Simulation summary

formula; symmetry; system; functional; remark; result
cubic Co4IrNb; No. 216; -; DFT-r2SCAN; -; "Nb-projected spin moment magnitude from a calculation with spin-orbit coupling 0.35 Bohr magnetons; Co-projected spin moment magnitude from a calculation with spin-orbit coupling 1.94 Bohr magnetons; Ir-projected spin moment magnitude from a calculation with spin-orbit coupling 0.50 Bohr magnetons; total spin magnetic moment with spin-orbit coupling 7.35 μB per formula unit"
hexagonal As2In2Sr; No. 194; -; DFT-r2SCAN; -; "volumetric mass density 5.44 g/cc; decomposition energy (negative if stable) -62 meV atom⁻¹; cohesive energy per atom 3.27 eV atom⁻¹; total density of states (TDOS) at E_F 0.00 per eV per atom"
Ca3HfZr2N6; C2/m; C on N's site, site 4i at 0.17 0 0.06; r2SCAN with HSE06 band edges; further charges may be stable; "zero-phonon line (ZPL) for electron capture at q = 0 0.81 eV; Franck–Condon shift for electron capture at charge 0 0.41 eV; average phonon energy ⟨ħω⟩ for electron trapping at a defect of charge 0 54 meV; lower bound to the Huang-Rhys S factor for electron capture at a centre in charge state 0 7.6; classical electron capture barrier for charge state 0 0.10 eV; emission peak energy for radiative electron capture in charge state 0 0.40 eV"
interface between HfN and ZnO(10-10); -; -; DFT-r2SCAN; -; specific interfacial energy -1.41 J m-2
ZnH2Se2O8; P21/c; holes; HSE06+SOC; The holes are so heavy that they may hop rather than move in bands, which the calculation assumes; "S at carrier concentration 1e+18 cm⁻³ and T = 600 K 803 μV K⁻¹; S at carrier concentration 1e+19 cm⁻³ and T = 600 K 605 μV K⁻¹; S at carrier concentration 1e+20 cm⁻³ and T = 600 K 407 μV K⁻¹; S at carrier concentration 1e+21 cm⁻³ and T = 600 K 212 μV K⁻¹"
monoclinic BaCaS4Sr2; No. 10; -; r2SCAN and r2SCAN+rVV10; -; ε(0) 12
orthorhombic Al4Co; No. 65; -; DFT-r2SCAN; -; "elastic modulus c11 239 GPa; elastic modulus c12 71.3 GPa; elastic modulus c13 56.4 GPa; elastic modulus c22 191 GPa; elastic modulus c23 88.7 GPa; elastic modulus c33 204 GPa"
tetragonal Co4Rh (110); No. 139; 3.6 Å slab; DFT-HSE06; doubtful: the cells may be in different spin or electronic states, so their differences needn't come from the stated change; net spin moment 1.9 Bohr magnetons per atom
ScTi2Mo; P4/mmm; -; DFT-r2SCAN; -; "average Bader charge of Sc 1.05 e; average Bader charge of Ti 0.36 e; average Bader charge of Mo -1.77 e"
rhombohedral Au3In2Sb5; No. 160; -; rev-vdW-DF2; doubtful: it includes the strain energy of another functional's geometry; E_form 0.2 eV atom⁻¹
beta-gallium oxide; No. 12; substitutional Be impurity at the Ga site next to a substitutional Ti impurity at the Ga site; DFT-HSE06; "the host may rearrange around Be_Ga–Ti_Ga(+2); shallow levels aren't counted"; highest stable charge state 2 e
LaNb2Fe9; R-3m; -; DFT-r2SCAN; -; "La magnetic moment -0.28 Bohr magnetons; Nb magnetic moment -0.89 Bohr magnetons"
orthorhombic Ba2InTe5Y; No. 36; T/K = 300; r2SCAN+rVV10; -; "a-axis lattice thermal conductivity 2.1 W/mK; κ_L along b 0.72 W/mK; lattice part of the thermal conductivity along c 0.97 W/mK"
B2 AlPd; -; -; DFT-HSE06; without LO-TO splitting; highest optical phonon frequency at Γ 229 cm⁻¹
trigonal Br6CdPuRb; No. 163; -; r2SCAN+U; -; "Pu-projected spin moment magnitude from a calculation with spin-orbit coupling 4.65 Bohr magnetons; total spin magnetic moment with spin-orbit coupling 4.86 μB per formula unit"
orthorhombic As2Hg4O7; No. 62; -; r2SCAN+SOC; -; SOC-corrected r2SCAN band gap 1.69 eV
tetragonal CoNa3O2; No. 136; -; DFT-r2SCAN; -; "mean on-site force constant Φ_ii of Na 54 N/m; mean on-site force constant Φ_ii of Co 262 N/m; mean on-site force constant Φ_ii of O 174 N/m"
orthorhombic AlAs3Ca3; No. 62; -; DFT-r2SCAN; -; bulk modulus K 50 GPa
tetragonal AgGaHg2S4; No. 121; substitutional Li impurity at the Hg site, in the growth regime where the defect forms most readily; r2SCAN with HSE06 band edges; -; "defect formation energy ΔH_D,q (q = +1, E_F = E_V) 0.73 eV; defect formation energy ΔH_D,q (q = 0, E_F = E_V) 0.77 eV; defect formation energy ΔH_D,q (q = -1, E_F = E_V) 0.93 eV"
tetragonal Cs2H4Pt; No. 136; neutral H vacancy (site 2 of 2), simulation box of 28 atoms; DFT-HSE06; -; "computed width of the largest electronic gap close to E_F 1.773 eV; computed occupied-unoccupied gap 1.470 eV; M_tot per cell 1 Bohr magnetons; maximum local spin moment 0.314 Bohr magnetons"
monoclinic Ir3S4; No. 12; -; DFT-r2SCAN; -; DOS at the Fermi level 0.16 per eV per atom
SrZrO3; Cmcm; -; GW (G₀W₀@r2SCAN); -; computed VBM–CBM gap 5.7 eV
cubic BP(100) with a cubic GaN(100) overlayer, coincidence cell 2; -; -; r2SCAN+rVV10; -; minimum distance across the interface 1.65 Å
orthorhombic gadolinium orthoferrite; -; T/K = 600; r2SCAN+U; -; "lattice thermal conductivity 2.9 W/mK; phonon thermal conductivity of the isotopically pure crystal 3.0 W/mK; lattice thermal conductivity of a polycrystal with 100 nm grains 2.4 W/mK; lattice component of thermal diffusivity 0.87 mm²/s; C_V per unit volume 3.38 MJ/(m³ K); heat-capacity-weighted anharmonic phonon linewidth as a percentage of frequency 5.5"
orthorhombic AlGe3Sr2; No. 62; -; DFT-r2SCAN; -; "principal EFG component V_zz at the Al site 1.34 ×10²¹ V/m²; Al quadrupolar asymmetry parameter η_Q 0.06; Al quadrupolar coupling magnitude 4.74 MHz; highest-frequency Al NQR line 1.42 MHz"
tetragonal CCoEr; No. 131; wavelength: 633, thickness: 10; PBEsol, from the optical spectrum; -; plasma frequency ω_p of the free electrons 3.93 eV
rhombohedral Au2GaSb; No. 160; -; DFT-r2SCAN; -; "principal EFG component V_zz at the Ga site 3.13 ×10²¹ V/m²; Ga quadrupolar asymmetry parameter η_Q 0.00; Ga quadrupolar coupling magnitude 13.0 MHz; highest-frequency Ga NQR line 6.48 MHz; principal EFG component V_zz at the Sb site -2.39 ×10²¹ V/m²; Sb quadrupolar asymmetry parameter η_Q 0.00"
tetragonal AgGaZn; No. 107; -; DFT-r2SCAN; -; "energy width ΔE of the hyperbolic window 0.00 eV; interband ε_2 averaged over 800–2500 nm 44"
cubic Cl6Cs2NaYb; No. 225; -; PET-OMat-S (machine-learned potential); -; volume per atom 32 A^3/atom
B2 IrTi; -; -; DFT-r2SCAN; -; "ε_2 at 3 eV excluding the intraband (Drude) term 23; ε_2 at 5 eV excluding the intraband (Drude) term 15"
cubic Cr4InMnSe8; No. 216; -; DFT-r2SCAN; -; E_form -0.8 eV atom⁻¹
tetragonal La2O2Te (lanthanum oxytelluride); No. 139; partner: Al(111), face: (1 0 0); r2SCAN+rVV10; -; "interfacial adhesion work W_adh with Al(111) at the r²SCAN+rVV10 level 1.11 J m-2; r2SCAN+rVV10 wetting ratio with Al(111) 0.506; γ_int with Al(111) (r²SCAN+rVV10) 1.32 J m-2"